First-principles data

Tc2Si in I4/mmm was studied in RPA on RPBE's orbitals, for r²SCAN's lowest face, where its surface formation energy calculated within the random-phase approximation (RPA) equals 2.63 J/m².